{"formula": "Sr2MgRh4Bi3", "sg": "P-4m2, tetragonal", "xc": "r2SCAN", "elastic constant (C11) [GPa]": 110, "elastic constant (C12) [GPa]": 61.4, "elastic constant (C13) [GPa]": 81.8, "elastic constant (C33) [GPa]": 125, "elastic constant (C44) [GPa]": 30.1, "elastic constant (C66) [GPa]": 27.0}
{"formula": "SrCa3Te4", "sg": "Cmmm, orthorhombic", "xc": "r2SCAN+rVV10", "elastic constant (C44) [GPa]": 19.3, "elastic constant (C55) [GPa]": 40.4, "elastic constant (C66) [GPa]": 19.4}
{"formula": "C18H6Mg3O12", "sg": "R-3, rhombohedral", "xc": "r2SCAN+rVV10", "elastic constant (C15) [GPa]": 5.1}
{"formula": "C5H11MnNO6", "sg": "Cc, monoclinic", "xc": "r2SCAN+U+rVV10", "elastic constant (C44) [GPa]": 13.8, "elastic constant (C55) [GPa]": 12.9, "elastic constant (C66) [GPa]": 9.7, "elastic constant (C15) [GPa]": 5.8, "elastic constant (C25) [GPa]": -5.1, "elastic constant (C35) [GPa]": -3.0}
{"formula": "K2PbP4O12", "sg": "I-4, tetragonal", "xc": "r2SCAN", "elastic constant (C11) [GPa]": 61.0, "elastic constant (C12) [GPa]": 8.7, "elastic constant (C13) [GPa]": 13.9, "elastic constant (C33) [GPa]": 62.5, "elastic constant (C44) [GPa]": 18.9, "elastic constant (C66) [GPa]": 17.0}
{"formula": "ZnGa4Al5", "sg": "Pmmm, orthorhombic", "xc": "r2SCAN", "elastic constant (C44) [GPa]": 17.5, "elastic constant (C55) [GPa]": 16.3, "elastic constant (C66) [GPa]": 11.4}
{"formula": "AgBi2O3F", "sg": "P21/m, monoclinic", "xc": "r2SCAN+rVV10", "elastic constant (C11) [GPa]": 79.5, "elastic constant (C12) [GPa]": 40.9, "elastic constant (C13) [GPa]": 47.7, "elastic constant (C22) [GPa]": 149, "elastic constant (C23) [GPa]": 50.7, "elastic constant (C33) [GPa]": 71.6}
{"formula": "Cu2HgSiTe2S2", "sg": "C2, monoclinic", "xc": "r2SCAN", "elastic constant (C46) [GPa]": 0.8}
{"formula": "Zn4ZrTiO8", "sg": "C2/m", "xc": "r2SCAN", "elastic constant (C44) [GPa]": 48.0, "elastic constant (C55) [GPa]": 72.4, "elastic constant (C66) [GPa]": 63.3, "elastic constant (C15) [GPa]": -34.6, "elastic constant (C25) [GPa]": 18.2, "elastic constant (C35) [GPa]": -31.7}
{"formula": "M'-type EuTaO4", "xc": "r2SCAN", "elastic constant (C46) [GPa]": -4.7}
{"formula": "MgAl4", "sg": "I4/m, tetragonal", "xc": "r2SCAN", "elastic constant (C16) [GPa]": -6.4}
{"formula": "CoPt", "sg": "C2/m, monoclinic", "xc": "r2SCAN", "elastic constant (C46) [GPa]": -17.5}
{"formula": "C4H5LiO2", "sg": "C2/c", "xc": "r2SCAN+rVV10", "elastic constant (C44) [GPa]": 16.6, "elastic constant (C55) [GPa]": 12.6, "elastic constant (C66) [GPa]": 6.6, "elastic constant (C15) [GPa]": 0.7, "elastic constant (C25) [GPa]": 1.7, "elastic constant (C35) [GPa]": 8.3}
{"formula": "UFeB4", "sg": "Pbam, orthorhombic", "xc": "r2SCAN", "elastic constant (C11) [GPa]": 534, "elastic constant (C12) [GPa]": 74.9, "elastic constant (C13) [GPa]": 111, "elastic constant (C22) [GPa]": 543, "elastic constant (C23) [GPa]": 113, "elastic constant (C33) [GPa]": 378}
{"formula": "CaCuScTeS2", "sg": "Cmcm, orthorhombic", "xc": "r2SCAN", "remark": "elastically unstable", "elastic constant (C44) [GPa]": -3.9, "elastic constant (C55) [GPa]": 30.2, "elastic constant (C66) [GPa]": 31.2}
{"formula": "Mn3Al5", "sg": "Cmmm", "xc": "r2SCAN", "elastic constant (C44) [GPa]": 104, "elastic constant (C55) [GPa]": 108, "elastic constant (C66) [GPa]": 103}
{"formula": "β-HfB2O5", "xc": "r2SCAN", "elastic constant (C11) [GPa]": 420, "elastic constant (C12) [GPa]": 146, "elastic constant (C13) [GPa]": 110, "elastic constant (C22) [GPa]": 470, "elastic constant (C23) [GPa]": 159, "elastic constant (C33) [GPa]": 462}
{"formula": "ScTi5N6", "sg": "C2/m, monoclinic", "xc": "r2SCAN", "elastic constant (C44) [GPa]": 209, "elastic constant (C55) [GPa]": 208, "elastic constant (C66) [GPa]": 191, "elastic constant (C15) [GPa]": -22.3, "elastic constant (C25) [GPa]": 20.5, "elastic constant (C35) [GPa]": 1.8}
{"formula": "C9H10N4S2", "sg": "P-1", "xc": "r2SCAN+rVV10", "elastic constant (C11) [GPa]": 16.9, "elastic constant (C12) [GPa]": 7.0, "elastic constant (C13) [GPa]": 5.1, "elastic constant (C22) [GPa]": 21.2, "elastic constant (C23) [GPa]": 13.2, "elastic constant (C33) [GPa]": 18.4}
{"formula": "ScRhZn11", "sg": "C2/m, monoclinic", "xc": "r2SCAN", "elastic constant (C44) [GPa]": 74.9, "elastic constant (C55) [GPa]": 51.7, "elastic constant (C66) [GPa]": 46.5, "elastic constant (C15) [GPa]": -2.6, "elastic constant (C25) [GPa]": -2.0, "elastic constant (C35) [GPa]": 9.2}
{"formula": "Sr3In2Sn", "sg": "Cmmm, orthorhombic", "xc": "r2SCAN", "elastic constant (C44) [GPa]": 27.8, "elastic constant (C55) [GPa]": 31.1, "elastic constant (C66) [GPa]": 10.3}
{"formula": "RhTi6S12", "sg": "C2/m, monoclinic", "xc": "r2SCAN", "elastic constant (C46) [GPa]": -7.8}
{"formula": "Ba3CaCo2O8", "sg": "P-3m1", "xc": "r2SCAN+U", "elastic constant (C11) [GPa]": 119, "elastic constant (C12) [GPa]": 55.5, "elastic constant (C13) [GPa]": 49.2, "elastic constant (C33) [GPa]": 183, "elastic constant (C44) [GPa]": 31.4, "elastic constant (C14) [GPa]": -14.1}
{"formula": "Mn4PdS8", "sg": "C2/m, monoclinic", "xc": "r2SCAN", "elastic constant (C46) [GPa]": -3.7}
{"formula": "SrLa3Zn4", "sg": "P4/mmm, tetragonal", "xc": "r2SCAN", "elastic constant (C11) [GPa]": 83.8, "elastic constant (C12) [GPa]": 16.2, "elastic constant (C13) [GPa]": 32.1, "elastic constant (C33) [GPa]": 66.9, "elastic constant (C44) [GPa]": 31.2, "elastic constant (C66) [GPa]": 19.9}
{"formula": "KFe4HC13O13", "sg": "Cc", "xc": "r2SCAN+rVV10", "elastic constant (C44) [GPa]": 8.3, "elastic constant (C55) [GPa]": 9.2, "elastic constant (C66) [GPa]": 4.8, "elastic constant (C15) [GPa]": 0.5, "elastic constant (C25) [GPa]": -0.3, "elastic constant (C35) [GPa]": 0.7}
{"formula": "Sc3Zn2Al", "sg": "Cmmm", "xc": "r2SCAN", "elastic constant (C11) [GPa]": 163, "elastic constant (C12) [GPa]": 7.3, "elastic constant (C13) [GPa]": 69.2, "elastic constant (C22) [GPa]": 175, "elastic constant (C23) [GPa]": 65.0, "elastic constant (C33) [GPa]": 113}
{"formula": "Ir3PdGe4", "sg": "Pm, monoclinic", "xc": "r2SCAN", "elastic constant (C46) [GPa]": -4.1}
{"formula": "GeSe", "sg": "R-3m, rhombohedral", "xc": "r2SCAN+rVV10", "elastic constant (C11) [GPa]": 116, "elastic constant (C12) [GPa]": 30.9, "elastic constant (C13) [GPa]": 7.9, "elastic constant (C33) [GPa]": 33.1, "elastic constant (C44) [GPa]": 10.7, "elastic constant (C14) [GPa]": -0.4}
{"formula": "Ir2Al8Ge", "sg": "C2/m, monoclinic", "xc": "r2SCAN", "elastic constant (C44) [GPa]": 83.5, "elastic constant (C55) [GPa]": 86.9, "elastic constant (C66) [GPa]": 79.8, "elastic constant (C15) [GPa]": 3.5, "elastic constant (C25) [GPa]": -11.1, "elastic constant (C35) [GPa]": 6.4}
{"formula": "V4Ir5Al", "sg": "P4/mmm, tetragonal", "xc": "r2SCAN", "elastic constant (C11) [GPa]": 521, "elastic constant (C12) [GPa]": 90.6, "elastic constant (C13) [GPa]": 195, "elastic constant (C33) [GPa]": 419, "elastic constant (C44) [GPa]": 165, "elastic constant (C66) [GPa]": 96.1}
{"formula": "beta-Li2TiO3", "sg": "C2/c", "xc": "r2SCAN", "elastic constant (C11) [GPa]": 300, "elastic constant (C12) [GPa]": 84.0, "elastic constant (C13) [GPa]": 28.0, "elastic constant (C22) [GPa]": 294, "elastic constant (C23) [GPa]": 29.6, "elastic constant (C33) [GPa]": 222}